DFT results

CdCN3H6I3 (space group Cc), holes by r2SCAN + spin-orbit coupling => thermoelectric power (TEP) at 300 K with doping of 1e+18 per cubic centimetre 597 μV K⁻¹, thermoelectric power (TEP) at 300 K with doping of 1e+19 per cubic centimetre 401 μV K⁻¹, thermoelectric power (TEP) at 300 K with doping of 1e+20 per cubic centimetre 222 μV K⁻¹, thermoelectric power (TEP) at 300 K with doping of 1e+21 per cubic centimetre 76 μV K⁻¹
BaSF (space group C2/m, no. 12), CB electrons by r2SCAN + spin-orbit coupling => thermoelectric power (TEP) at 300 K with doping of 1e+18 per cubic centimetre -658 μV K⁻¹, thermoelectric power (TEP) at 300 K with doping of 1e+19 per cubic centimetre -460 μV K⁻¹, thermoelectric power (TEP) at 300 K with doping of 1e+20 per cubic centimetre -267 μV K⁻¹, thermoelectric power (TEP) at 300 K with doping of 1e+21 per cubic centimetre -106 μV K⁻¹
Sr<sub>3</sub>P<sub>3</sub>N<sub>7</sub> (space group P2/c, no. 13), CB electrons by r2SCAN + spin-orbit coupling => thermoelectric power (TEP) at 300 K with doping of 1e+18 per cubic centimetre -619 μV K⁻¹, thermoelectric power (TEP) at 300 K with doping of 1e+19 per cubic centimetre -423 μV K⁻¹, thermoelectric power (TEP) at 300 K with doping of 1e+20 per cubic centimetre -245 μV K⁻¹, thermoelectric power (TEP) at 300 K with doping of 1e+21 per cubic centimetre -103 μV K⁻¹
BaZnSn2F8 (space group P-1), holes by r2SCAN + spin-orbit coupling => thermoelectric power (TEP) at 300 K with doping of 1e+18 per cubic centimetre 659 μV K⁻¹, thermoelectric power (TEP) at 300 K with doping of 1e+19 per cubic centimetre 461 μV K⁻¹, thermoelectric power (TEP) at 300 K with doping of 1e+20 per cubic centimetre 264 μV K⁻¹, thermoelectric power (TEP) at 300 K with doping of 1e+21 per cubic centimetre 82 μV K⁻¹
Al<sub>3</sub>AgAs<sub>2</sub>Te<sub>2</sub> (space group P-4m2, no. 115), holes by HSE06 + spin-orbit coupling => thermoelectric power (TEP) at 300 K with doping of 1e+18 per cubic centimetre 637 μV K⁻¹, thermoelectric power (TEP) at 300 K with doping of 1e+19 per cubic centimetre 442 μV K⁻¹, thermoelectric power (TEP) at 300 K with doping of 1e+20 per cubic centimetre 260 μV K⁻¹, thermoelectric power (TEP) at 300 K with doping of 1e+21 per cubic centimetre 79 μV K⁻¹
ZrOSe (space group P2<sub>1</sub>3, no. 198), CB electrons by r2SCAN + spin-orbit coupling => thermoelectric power (TEP) at 300 K with doping of 1e+18 per cubic centimetre -638 μV K⁻¹, thermoelectric power (TEP) at 300 K with doping of 1e+19 per cubic centimetre -440 μV K⁻¹, thermoelectric power (TEP) at 300 K with doping of 1e+20 per cubic centimetre -249 μV K⁻¹, thermoelectric power (TEP) at 300 K with doping of 1e+21 per cubic centimetre -97 μV K⁻¹
Au2HfTe3 (space group C2/m), electrons by HSE06 + spin-orbit coupling => thermoelectric power (TEP) at 300 K with doping of 1e+18 per cubic centimetre -566 μV K⁻¹, thermoelectric power (TEP) at 300 K with doping of 1e+19 per cubic centimetre -370 μV K⁻¹, thermoelectric power (TEP) at 300 K with doping of 1e+20 per cubic centimetre -191 μV K⁻¹, thermoelectric power (TEP) at 300 K with doping of 1e+21 per cubic centimetre -53 μV K⁻¹
La2NCl3 (space group Ibam), holes by r2SCAN + spin-orbit coupling => thermoelectric power (TEP) at 300 K with doping of 1e+18 per cubic centimetre 597 μV K⁻¹, thermoelectric power (TEP) at 300 K with doping of 1e+19 per cubic centimetre 401 μV K⁻¹, thermoelectric power (TEP) at 300 K with doping of 1e+20 per cubic centimetre 218 μV K⁻¹, thermoelectric power (TEP) at 300 K with doping of 1e+21 per cubic centimetre 102 μV K⁻¹